Calculated properties

r2SCAN+rVV10 run on C₉H₉ClO₃ (space group P2₁, No. 4) finished: volume of the conventional unit cell (44 atoms) = 430.3 Å³
DFT-r2SCAN run on La₃AgNiO₆ (space group R3̄c, No. 167) finished: conventional cell volume (hexagonal axes) = 912.8 Å³, number of atoms in the cell = 66